Simulation summary

With PBEsol, we obtain for ReSSe (F-43m, cubic) a unit cell volume (Z = 16) of 888.1 Å³. Calculations on yttrium bismuth indium oxide (YBiIn2O6) (Ibca, orthorhombic) with r2SCAN+rVV10 yield a cell volume V of 1154 Å³ and a number of formula units Z of 8. With PBEsol, we obtain for rubidium tetrachloroferrate(III) (RbFeCl4) (P4/mmm, tetragonal) a conventional cell volume of 170.4 Å³ and a number of formula units Z of 1. With r2SCAN, we obtain for ilmenite-type magnesium metastannate (R-3, rhombohedral) a unit-cell volume (hexagonal axes) of 338.7 Å³ and a number of formula units Z of 6. Calculations on barium copper selenide (Ba2Cu2Se3) (Pnma, orthorhombic) with r2SCAN yield a unit cell volume of 713.2 Å³, a number of atoms in the cell of 28 and a volume per atom of 25.47 Å³. With PBE+D3(BJ), we obtain for In2AlGaSb4 (I-4) a cell volume of 512.6 Å³ and a number of formula units Z of 2. Calculations on Ag2POF5 (Imm2) with PBEsol yield a unit cell volume of 285.9 Å³ and a number of formula units Z of 2. Calculations on indium gallium aluminum nitride (In2Ga3AlN6) (P3m1, trigonal) with PET-MAD-S 1.6 (machine-learned potential) yield a unit-cell volume (12 atoms) of 150.8 Å³. With r2SCAN0, we obtain for rubidium yttrium chloride (RbYCl4) (P-1, triclinic) a unit cell volume (12 atoms) of 396.2 Å³. With PBEsol, we obtain for the Fe-Cu compound FeCu (P4/mmm, tetragonal) a volume of the conventional unit cell (Z = 1) of 22.55 Å³ and a volume per atom of 11.28 Å³. With PET-OMat-S (machine-learned potential), we obtain for KLaAl8 (C2/m) a volume of the conventional unit cell of 443.4 Å³ and a number of formula units Z of 2. With r2SCAN, we obtain for Ge4SnSe2Te3 (R-3m, rhombohedral) a conventional cell volume (hexagonal axes) of 773.7 Å³, a number of formula units Z of 3 and a volume per atom of 25.79 Å³. With r2SCAN+rVV10, we obtain for neptunium telluride (NpTe2) (P4/nmm, tetragonal) a cell volume V (6 atoms) of 179.8 Å³. With optB86b-vdW, we obtain for skutterudite iridium triantimonide a volume of the unit cell (32 atoms) of 816.6 Å³. With r2SCAN+rVV10, we obtain for nickel platinum selenide (NiPt5Se12) (C2/m, monoclinic) a unit cell volume of 772.2 Å³ and a number of formula units Z of 2. With PBE, we obtain for calcium zinc nitride (Ca2ZnN2) (I4/mmm, tetragonal) a unit-cell volume of 162.7 Å³, a number of atoms in the cell of 10 and a volume per atom of 16.27 Å³. Calculations on NiPbO3 (R-3) with r2SCAN yield a conventional cell volume (hexagonal axes, Z = 6) of 458.1 Å³. Calculations on gallium aluminum nitride (Ga4AlN5) (I-4m2, tetragonal) with HSE06 yield a unit-cell volume of 223.4 Å³, a number of formula units Z of 2 and a volume per atom of 11.17 Å³. With MACE-MPA-0+D3(BJ) (machine-learned potential), we obtain for InGaSbAs (Cm, monoclinic) a conventional cell volume of 689.8 Å³ and a number of atoms in the cell of 24. Calculations on L10 NiCu with PBEsol yield a unit cell volume of 21.60 Å³, a number of formula units Z of 1 and a volume per atom of 10.80 Å³. Calculations on CrMoCCl2 (P2/m, monoclinic) with r2SCAN+rVV10 yield a volume of the unit cell of 157.0 Å³ and a number of formula units Z of 2. Calculations on BaW28Al6Ge2B32 (Cmmm, orthorhombic) with r2SCAN yield a cell volume (Z = 2) of 1551 Å³. Calculations on NaAgTiWO6 (R3) with PBEsol yield a conventional cell volume (hexagonal axes) of 340.2 Å³, a number of formula units Z of 3 and a volume per atom of 11.34 Å³. With r2SCAN, we obtain for zirconium molybdenum phosphide (ZrMoP) (P-62m, hexagonal) a volume of the conventional unit cell (9 atoms) of 143.6 Å³. With r2SCAN, we obtain for PtCu5Al6 (Pmmm) a cell volume (Z = 1) of 158.7 Å³. With r2SCAN+U, we obtain for cesium plutonium fluoride (Cs2Pu2F7) (Cmmm, orthorhombic) a unit-cell volume (Z = 2) of 473.9 Å³. With PET-MAD-S 1.6 (machine-learned potential), we obtain for the Ti-Nb-Ir compound TiNbIr6 (P4/mmm, tetragonal) a cell volume V (Z = 1) of 116.7 Å³ and a volume per atom of 14.59 Å³. Calculations on lanthanum indium germanide (LaIn2Ge2) (P-3m1, trigonal) with r2SCAN yield a cell volume (Z = 1) of 130.7 Å³. Calculations on LiCa2Zn (Fm-3m) with r2SCAN yield a conventional cell volume (Z = 4) of 430.9 Å³. Calculations on vanadium copper silicide (VCuSi2) (I-4m2, tetragonal) with r2SCAN yield a unit cell volume of 97.84 Å³ and a number of atoms in the cell of 8. Calculations on anti-Ruddlesden-Popper Ca4Sb2O (I4/mmm) with PBEsol+D3(BJ) yield a unit-cell volume of 334.2 Å³ and a number of formula units Z of 2. Calculations on ordered Mg0.5Zn0.5Cl2 (P2/m, monoclinic) with PET-OMat-S+D3(BJ) (machine-learned potential) yield a volume of the unit cell of 130.0 Å³, a number of atoms in the cell of 6 and a volume per atom of 21.66 Å³.